Calculated properties

Task: estimate the r2SCAN+rVV10 result for ordered Hg0.5Zn0.5Te (P-4m2).
Answer: distance to the next valence band 0.00 eV